Simulation summary

| crystal | space group | system | theory | remark | result |
|---|---|---|---|---|---|
| perovskite calcium hafnium sulfide | - | - | r²SCAN | - | static dielectric constant κ 33.6 |
| Y4Co2InGe4 | C2/m | - | r²SCAN | - | modulus of rigidity (G) 63.7 GPa; Young's modulus 155 GPa; Poisson's ratio σ 0.22; theoretical density 6.67 g/cc; K 92.2 GPa; universal anisotropy index A^U 0.34 |
| Y3WO6(BO3) | P6_3 | at T = 600 K | r²SCAN | - | phononic part of the thermal conductivity 1.6 W/mK; lattice thermal conductivity κl in the absence of isotopic disorder 1.7 W/mK; κ_lat (grain size 100 nm) 1.5 W/mK; thermal diffusivity due to phonons 0.52 mm²/s; heat capacity at constant volume (Cv) 3.14 MJ/(m³ K); heat-capacity-weighted mean anharmonic linewidth relative to frequency (%) 5.6 |
| MgNbPt2 | P4/mmm | - | r²SCAN | - | elastic stiffness constant C11 342 GPa; elastic stiffness constant C12 74.1 GPa; elastic stiffness constant C13 128 GPa; elastic stiffness constant C33 248 GPa; elastic stiffness constant C44 119 GPa; elastic stiffness constant C66 68.8 GPa |
| La3Cu2Ag | P4/mmm | - | r²SCAN | - | bulk elastic modulus 55 GPa |
| Cs2PdI2Cl4 | I4/mmm | - | r2SCAN+rVV10 and r2SCAN | - | vibrational frequency with the highest IR intensity 70 1/cm; intensity of the strongest IR band 591 km/mol; total IR intensity 1044 km/mol; highest LO frequency of the IR-active modes 346 1/cm |
| Na2ErSbS4 | P2/m | - | r²SCAN | - | enthalpy of formation -1.45 eV per atom |
| CrMnNi6 | P4/mmm | - | r²SCAN | metallic, and in good metals electrons carry most of the heat | ratio of bulk modulus to shear modulus 1.86; vl 6.23 km s⁻¹; shear wave velocity 3.48 km s⁻¹; Debye sound velocity vD 3.88 km s⁻¹; Debye temperature 518 K; minimum lattice thermal conductivity κ_min 1.5 W/mK |
| L12 TiCo3 | Pm-3m | - | PET-OMat-S (machine-learned potential) | - | lowest Γ-point phonon frequency excluding acoustic modes (imaginary reported as negative) 190.6 1/cm |
| TiCu3 | Pmmn | (011) surface | r²SCAN | - | work function 4.74 eV |
| Sr2RuNbO6 | Fm-3m | - | r²SCAN | - | enthalpy of formation -2.73 eV per atom |
| Rb2NbCl6 | Fm-3m | - | PBEsol+DMFT | - | maximum dynamically screened moment of a d shell in the paramagnetic state 0.914 Bohr magnetons; maximum short-time (τ = 0) d-shell moment 1.593 Bohr magnetons |
| Sc5NiGa4 | P4/mmm | - | r²SCAN | - | optical dielectric constant (real part, 633 nm) 0.30; imaginary part of the dielectric function at 633 nm 22 |
| rhombohedral Th3N4(0001)/tetragonal CuInS2(101) junction | - | - | r2SCAN+rVV10 with HSE06 band edges | - | valence band discontinuity ΔEv (positive if higher in the film) -0.0474 eV; conduction band discontinuity ΔEc (positive if higher in the film) 0.999 eV |
| RbHfSe2F | P2_1/m | - | r2SCAN+rVV10 | - | electron effective mass for density of states calculations 3.0 m_0; CB effective density of states at 300 K 1.3e+20 cm⁻³; energy of the next conduction band above the lowest one 0.37 eV; effective hole mass 0.45 m_0; DOS effective mass m*_DOS (holes) 1.9 m_0; effective valence band density of states (300 K) 6.7e+19 cm⁻³ |
| SrAlON | Pca2_1 | - | r²SCAN | - | electric field gradient (EFG) Vzz at strontium nuclei -9.99 ×10²¹ V/m²; Sr quadrupolar asymmetry parameter ηQ 0.35; Sr quadrupolar coupling magnitude 73.7 MHz; highest nuclear quadrupole resonance frequency of strontium 12.2 MHz; electric field gradient (EFG) Vzz at aluminum nuclei 1.91 ×10²¹ V/m²; Al quadrupolar asymmetry parameter ηQ 0.71 |
| Se8S | C2 | - | r2SCAN+rVV10 | - | phononic thermal conductivity κph parallel to the crystallographic a axis at 300 K from the BTE at the r2SCAN level 0.85 W/mK; lattice contribution to the thermal conductivity along b at 300 K (Boltzmann transport, r2SCAN meta-GGA) 0.71 W/mK; κL along c at 300 K (r2SCAN-BTE) 3.16 W/mK; thermal-conductivity-weighted median phonon mean free path at 300 K from r2SCAN BTE calculations 12.4 nm; isotopically pure average lattice thermal conductivity at 300 K (r2SCAN, BTE) 1.59 W/mK; four-phonon contribution to the total scattering rate of heat-carrying phonons at 300 K (BTE, r2SCAN) 9.1 % |
| GeSi2As3 | C2/m | at T = 600 K | r2SCAN+rVV10 | - | lattice thermal conductivity along the a axis within a single 100 nm grain 1.5 W/mK; κL along b in a single 100 nm grain 11 W/mK; single-grain lattice thermal conductivity κl (c axis, 100 nm grain) 2.2 W/mK |
| CaAu4ZnIn2 | R-3m | - | r²SCAN | - | DOS(EF) 0.30 per eV per atom |
| ordered AgGaSe0.5S1.5 | C2 | - | r2SCAN + spin-orbit coupling | - | intrinsic thermopower along the most conductive direction at 900 K -592 uV/K; undoped Seebeck coefficient along the second-best conducting direction at 900 K -620 uV/K; intrinsic thermopower along the third most conductive direction at 900 K -647 uV/K |
| Mo2(PO4)3 | P-1 | - | r2SCAN+U | - | Mo 4d electron count per atom (filled states) 3.6; occupied Mo 4d band center relative to the valence band maximum -4.42 eV; P 3p electron count per atom (filled states) 1.0; occupied P 3p band center relative to the valence band maximum -6.28 eV; O 2p electron count per atom (filled states) 5.0; occupied O 2p band center relative to the valence band maximum -4.09 eV |
| D019 Mg3Al | - | - | r²SCAN | - | shortest Mg–Mg distance 3.02 Å; Mg–Al nearest-neighbor distance 3.06 Å |
| Ruddlesden-Popper Ca3Ti2O7(100)/tetragonal BiOI(001) junction | - | - | r2SCAN+rVV10 with HSE06 band edges | - | valence band discontinuity ΔEv (positive if higher in the film) 1.31 eV |
| Co2Au2InSb | P-6m2 | - | SevenNet-l3i5 (machine-learned potential) | without LO-TO splitting | top zone-centre optical mode 183 1/cm |
| sodium lutetium sulfide | R-3m | Lu vacancy (V_Lu), growth conditions giving the lowest defect formation energy | r2SCAN with HSE06 band edges | further charges may be stable | defect formation enthalpy with the Fermi energy at midgap 1.71 eV |
| Ag2FeGaO4 | P-3m1 | - | r2SCAN+U | - | CBM effective mass 0.46 m_0 |
| Cs2Li3I5 | C2/m | - | r2SCAN+rVV10 | - | average volume per atom 37.9 Å³/atom |
| LiAgSn2Cl6 | R3 | - | r2SCAN+rVV10 | - | energy above the convex hull 35 meV atom⁻¹; cohesive energy per atom 3.22 eV per atom; theoretical density 3.61 g/cc; formation energy with SOC -1.249 eV per atom |
| Al6Si6B7N7Se6 | P3 | - | r2SCAN+rVV10 | - | E_hull (compound itself excluded from the hull) 34 meV atom⁻¹ |
| AcCuO3 | Pm-3m | - | r²SCAN | - | magnetic moment 0.00 μB per atom |
| Te substituting for Ge or Si at the NiSi0.5Ge0.5(010)/Si0.5Ge0.5(001) interface | - | sheet concentration of 0.81×10¹⁴ atoms/cm² | r²SCAN | a nearly equal site gives another shift; an idealized interface; this method failed its lab check | E_seg (relative to bulk Si0.5Ge0.5) -1.55 eV; E_seg (relative to bulk NiSi0.5Ge0.5) -0.79 eV; change in the conduction-band Schottky barrier with dopant segregation (doped − undoped) -0.18 eV |
| Ge14Sb2Se19 | P1 | middle pair | r2SCAN+rVV10 | doubtful: the cells may differ in a second way, such as a distortion that only some of them made, so their differences needn't come from the stated change | pair interaction energy E_int (negative values indicate attraction) 0.487 eV |